{"formula": "KLiNbBr6", "sg": "C2/c, monoclinic", "xc": "r2SCAN+rVV10", "opposite-spin valence band edge below the VBM [eV]": 1.85, "opposite-spin conduction band edge above the CBM [eV]": 0.47}